DFT results

ferric phosphate (FePO4) (space group C222_1) | r2SCAN+U | density: 2.70 g/cm³ | energy above competing phases: 27 meV/atom [observed: FePO4 (α, P3121): density 3.05 g/cm³]
ordered Ba0.25Ca0.75Al2 (space group P3m1) | PET-OMat-S (machine-learned potential) | volume: 22.8 Å³ per atom
Sr5Sb3 (space group P6_3/mcm) | r2SCAN+rVV10 | log moment slope with log volume: -0.12 | hydrostatic bulk modulus: 32.0 GPa
Eu3VO6 (space group Cmc21) | HSE06 | calculated gap of one spin: 5.70 eV
θ-aluminum oxide, N substitutional on O, Wyckoff site 4i, x = 0.5, y = 0, z = 0.76 | HSE06 | zero phonon line (hole capture at charge -1): 3.30 eV | relaxation energy (hole capture at charge -1): 1.28 eV | mean phonon energy (hole capture at charge -1): 86 meV | lower bound on the Huang Rhys factor (hole capture at charge -1): 15.0 | classical barrier to nonradiative capture (hole capture at charge -1): 0.80 eV | emission peak if radiative (hole capture at charge -1): 2.02 eV
La2Ga2Ge (space group Cmcm) | r2SCAN (remark: metallic, and in good metals electrons carry most of the heat) | bulk over shear modulus: 1.51 | longitudinal sound speed: 4.48 km/s | transverse sound speed: 2.66 km/s | mean sound speed: 2.94 km/s | Debye temperature: 299 K | minimum lattice thermal conductivity: 0.64 W/(m K)
MgSiAsP (space group I2_12_12_1), (102) slab | r2SCAN | surface energy: 0.82 J/m²
Zr2TaIr3 (space group Immm) | r2SCAN | resistivity times mean free path along worst axis: 57.5 ×10⁻¹⁶ Ω m²
FrLi(NH2)2 (space group P6_222) | r2SCAN | quadrupole coupling size (H): 0.269 MHz | highest NQR line (H): 0.210 MHz
CuZn6Al2 (space group C2/m) | r2SCAN | formation energy: 0.01 eV per atom
Tl5PaTe5 (space group C2/m) | r2SCAN+rVV10 | formation energy: -0.48 eV per atom
Sn6SiO8 (space group F-43m) | r2SCAN | mean electronic permittivity: 5.02
TiNbO4 (space group Cmmm) | HSE06 | calculated gap of one spin: 3.86 eV
ZrCu2Ga (space group Fm-3m), uniaxial strain ∥ [111]: -2.25% | r2SCAN | density of states within about 0.2 eV of the Fermi level: 0.282 states/eV per atom | mean Fermi velocity: 7.824 10⁵ m/s | energy relative to the unstrained cell: 4.194 meV/atom | uniaxial stress, positive in tension: -4.394 GPa
4H-barium manganite, for T = 300 K | r2SCAN+U | frequency below which heat is carried (50%): 63 cm-1 | frequency below which heat is carried (90%): 249 cm-1
RbTl2TcBr8 (space group P2/m) | r2SCAN+rVV10 | field gradient Vzz (Tc): -2.23 ×10²¹ V/m² | field gradient's asymmetry (Tc): 0.32 | quadrupole coupling size (Tc): 6.97 MHz | highest NQR line (Tc): 1.15 MHz
ZnNi2In (space group P4/mmm) | PBEsol | lowest optical phonon at the zone centre (negative if imaginary): 113.6 cm⁻¹
C6H6CdINO3 (space group P-1), n-type carriers | HSE06 + spin-orbit coupling (remark: The electrons are so heavy that they may hop rather than move in bands, which the calculation assumes) | highest power factor over relaxation time (300 K): 4.7 ×10¹⁰ W/(m K² s) | highest power factor over relaxation time (600 K): 4.6 ×10¹⁰ W/(m K² s) | highest power factor over relaxation time (900 K): 4.3 ×10¹⁰ W/(m K² s)
K3MoO3(PO4) (space group C2/m), n-type carriers | HSE06 + spin-orbit coupling (remark: The electrons are so heavy that they may hop rather than move in bands, which the calculation assumes) | Seebeck coefficient at 300 K (doping 1e+18 per cm³): -702 μV/K | Seebeck coefficient at 300 K (doping 1e+19 per cm³): -504 μV/K | Seebeck coefficient at 300 K (doping 1e+20 per cm³): -305 μV/K | Seebeck coefficient at 300 K (doping 1e+21 per cm³): -108 μV/K
V3WO8 (space group Immm) | r2SCAN-L (remark: doubtful: it includes the strain energy of another functional's geometry) | energy of mixing from VO2 and WO2 in the P42/mnm structure: -70.05 meV/atom
Zr3S3SeTe2 (space group Cm), -1.5% (001) biaxial strain | rVV10 | lowest optical phonon at the zone centre (negative if imaginary): 32.24 cm⁻¹
KBeSb (space group P-6m2) | AM05 (remark: without LO-TO splitting) | highest zone-center phonon frequency: 504 cm⁻¹
CaBi2F11 (space group Ibam) | r2SCAN | interband ε2 (0.5 eV): 0.08 | interband ε2 (0.75 eV): 1.9 | interband ε2 (1 eV): 2.1 | interband ε2 (1.25 eV): 0.80 | interband ε2 (1.5 eV): 0.21 | interband ε2 (2 eV): 0.02
NaCl (100)/Sm2O2Te (101) heterojunction, fit 3 | r2SCAN+rVV10 with HSE06 band edges (remark: 4f levels left out) | valence offset (film less substrate): -3.56 eV | conduction offset (film less substrate): 1.10 eV
Co2Mo5N8 (space group P2/m) | r2SCAN | largest atomic moment: 2.27 μB | magnetisation: 0.00 T | size of the spin polarisation at Fermi level: 0.00 % | lead of parallel spins over the best other order: -74 meV per magnetic atom
BaPd3 (space group R-3m) | r2SCAN | plasma frequency: 2.40 eV | rms Fermi velocity: 2.38 ×10⁵ m/s | resistivity times mean free path: 26.1 ×10⁻¹⁶ Ω m² | lowest plasma frequency: 1.89 eV | highest plasma frequency: 2.61 eV | resistivity times mean free path along best axis: 22.3 ×10⁻¹⁶ Ω m²
Li2SrNiH6 (space group C2/m) | r2SCAN | Frohlich mass (hole): 0.69 m_e | Frohlich mass (electron): 0.80 m_e
MnIn2Se2S2 (space group C2) | r2SCAN+rVV10 shifted to the HSE06 gap | refractive index at long wavelengths: 2.45 | electronic permittivity: 6.02 | refractive index at 589 nm: 2.67 | birefringence at long wavelengths: 0.064 | birefringence at 589 nm: 0.096 | onset of direct absorption at 1 per μm: 2.39 eV
BaMoO3(SeO3) (space group P2_1/c) | r2SCAN | hole mass (along a): 1.7 m_e | hole mass (along b): 9.2 m_e | hole mass (normal to the ab plane): 38 m_e
ScMgNiCu (space group F-43m) | r2SCAN | interband ε2 (3 eV): 8.6 | interband ε2 (5 eV): 4.7
Ti3ZnC (space group Pm-3m) | r2SCAN | plasma energy: 3.5 eV | root mean square Fermi speed: 0.34 ×10⁶ m/s | coupling weighted logarithmic mean phonon energy: 25 meV | coupling weighted root mean square phonon energy: 32 meV | lambda times mean square phonon energy: 310 meV² | phonon energy below which half of lambda lies: 26 meV
Li3CoMn2O6 (space group C2) | r2SCAN+U | distance to the next valence band of its spin: 0.41 eV